Calculated properties

Within r2SCAN+U shifted to the HSE06 gap, Cs₃O₉ThU₂ (space group #156) is found to have a direct absorption edge (α = 1 μm⁻¹) of 4.45 eV, a theoretical absorption onset energy minus bandgap of 1.46 eV, a direct absorption edge (α = 10 μm⁻¹) of 4.55 eV, an α_dir(589 nm) of 0.00 per μm and an ideal solar cell efficiency for a 0.5 μm thick absorber with direct absorption only of 0.1 %.
Within r2SCAN shifted to the HSE06 gap, KMo₂O₈Y (space group #164) is found to have a direct absorption edge (α = 1 μm⁻¹) of 5.63 eV, a theoretical absorption onset energy minus bandgap of 0.08 eV, a direct absorption edge (α = 10 μm⁻¹) of 5.75 eV, an α_dir(589 nm) of 0.00 per μm and an ideal solar cell efficiency for a 0.5 μm thick absorber with direct absorption only of 0.0 %.
Within r2SCAN+U shifted to the HSE06 gap, Ge₂MnO₆ (space group #15) is found to have a direct absorption edge (α = 1 μm⁻¹) of 3.42 eV, a theoretical absorption onset energy minus bandgap of 0.10 eV, a direct absorption edge (α = 10 μm⁻¹) of 3.70 eV, an α_dir(589 nm) of 0.00 per μm and an ideal solar cell efficiency for a 0.5 μm thick absorber with direct absorption only of 1.7 %.
Within r2SCAN+rVV10 shifted to the HSE06 gap, C₁₀H₁₀LiNO₃ (space group #5) is found to have a direct absorption edge (α = 1 μm⁻¹) of 2.98 eV, a theoretical absorption onset energy minus bandgap of 0.02 eV, a direct absorption edge (α = 10 μm⁻¹) of 3.01 eV, an α_dir(589 nm) of 0.00 per μm and an ideal solar cell efficiency for a 0.5 μm thick absorber with direct absorption only of 4.6 %.
Within r2SCAN shifted to the HSE06 gap, Li₂NaO₄Ta (space group #121) is found to have a direct absorption edge (α = 1 μm⁻¹) of 7.33 eV, a theoretical absorption onset energy minus bandgap of 0.81 eV, a direct absorption edge (α = 10 μm⁻¹) of 7.48 eV, an α_dir(589 nm) of 0.00 per μm and an ideal solar cell efficiency for a 0.5 μm thick absorber with direct absorption only of 0.0 %.
Within r2SCAN shifted to the HSE06 gap, Na₂S₄SrZn₂ (space group #12) is found to have a direct absorption edge (α = 1 μm⁻¹) of 3.54 eV, a theoretical absorption onset energy minus bandgap of 0.24 eV, a direct absorption edge (α = 10 μm⁻¹) of 4.38 eV, an α_dir(589 nm) of 0.00 per μm and an ideal solar cell efficiency for a 0.5 μm thick absorber with direct absorption only of 1.3 %.
Within r2SCAN+rVV10 shifted to the HSE06 gap, BrCeFI (space group #160) is found to have a direct absorption edge (α = 1 μm⁻¹) of 3.96 eV, a theoretical absorption onset energy minus bandgap of 0.04 eV, a direct absorption edge (α = 10 μm⁻¹) of 5.80 eV, an α_dir(589 nm) of 0.00 per μm and an ideal solar cell efficiency for a 0.5 μm thick absorber with direct absorption only of 0.0 %.
AsCaFrO₄ (space group #11) was studied in r2SCAN shifted to the HSE06 gap, where its direct absorption edge (α = 1 μm⁻¹) equals 5.92 eV, its theoretical absorption onset energy minus bandgap equals 0.47 eV, its direct absorption edge (α = 10 μm⁻¹) equals 6.72 eV, its α_dir(589 nm) equals 0.00 per μm and its ideal solar cell efficiency for a 0.5 μm thick absorber with direct absorption only equals 0.0 %.
Within r2SCAN shifted to the HSE06 gap, La2ScRhO6 (space group P21/c) is found to have a direct absorption edge (α = 1 μm⁻¹) of 3.85 eV, a theoretical absorption onset energy minus bandgap of 0.25 eV, a direct absorption edge (α = 10 μm⁻¹) of 4.35 eV, an α_dir(589 nm) of 0.00 per μm and an ideal solar cell efficiency for a 0.5 μm thick absorber with direct absorption only of 0.2 %.
Within r2SCAN+rVV10 shifted to the HSE06 gap, Fr2PoO3 (space group P-3) is found to have a direct absorption edge (α = 1 μm⁻¹) of 4.55 eV, a theoretical absorption onset energy minus bandgap of 0.18 eV, a direct absorption edge (α = 10 μm⁻¹) of 4.76 eV, an α_dir(589 nm) of 0.00 per μm and an ideal solar cell efficiency for a 0.5 μm thick absorber with direct absorption only of 0.0 %.
CsLiSrBr4 (space group P21/m) was studied in r2SCAN+rVV10 shifted to the HSE06 gap, where its direct absorption edge (α = 1 μm⁻¹) equals 5.67 eV, its theoretical absorption onset energy minus bandgap equals 0.23 eV, its direct absorption edge (α = 10 μm⁻¹) equals 6.45 eV, its α_dir(589 nm) equals 0.00 per μm and its ideal solar cell efficiency for a 0.5 μm thick absorber with direct absorption only equals 0.0 %.
Within r2SCAN+U+rVV10 shifted to the HSE06 gap, V2Br3Cl3 (space group P1) is found to have a direct absorption edge (α = 1 μm⁻¹) of 2.81 eV, a theoretical absorption onset energy minus bandgap of 0.03 eV, a direct absorption edge (α = 10 μm⁻¹) of 3.32 eV, an α_dir(589 nm) of 0.00 per μm and an ideal solar cell efficiency for a 0.5 μm thick absorber with direct absorption only of 6.6 %.
C14H12CdN6O6 (space group P21/c) was studied in r2SCAN+rVV10 shifted to the HSE06 gap, where its direct absorption edge (α = 1 μm⁻¹) equals 3.22 eV, its theoretical absorption onset energy minus bandgap equals 0.00 eV, its direct absorption edge (α = 10 μm⁻¹) equals 3.36 eV, its α_dir(589 nm) equals 0.00 per μm and its ideal solar cell efficiency for a 0.5 μm thick absorber with direct absorption only equals 2.7 %.
H₁₃LiMg₄Ru₂ (space group #194) was studied in r2SCAN shifted to the HSE06 gap, where its direct absorption edge (α = 1 μm⁻¹) equals 4.94 eV, its theoretical absorption onset energy minus bandgap equals 0.41 eV, its direct absorption edge (α = 10 μm⁻¹) equals 5.57 eV, its α_dir(589 nm) equals 0.00 per μm and its ideal solar cell efficiency for a 0.5 μm thick absorber with direct absorption only equals 0.0 %.
Within r2SCAN+U shifted to the HSE06 gap, LiCrGe2O6 (space group C2/c) is found to have a direct absorption edge (α = 1 μm⁻¹) of 4.75 eV, a theoretical absorption onset energy minus bandgap of 0.17 eV, a direct absorption edge (α = 10 μm⁻¹) of 6.26 eV, an α_dir(589 nm) of 0.00 per μm and an ideal solar cell efficiency for a 0.5 μm thick absorber with direct absorption only of 0.0 %.
NaPbSI (space group R3m) was studied in r2SCAN+rVV10 shifted to the HSE06 gap, where its direct absorption edge (α = 1 μm⁻¹) equals 3.07 eV, its theoretical absorption onset energy minus bandgap equals 0.15 eV, its direct absorption edge (α = 10 μm⁻¹) equals 3.35 eV, its α_dir(589 nm) equals 0.00 per μm and its ideal solar cell efficiency for a 0.5 μm thick absorber with direct absorption only equals 3.5 %.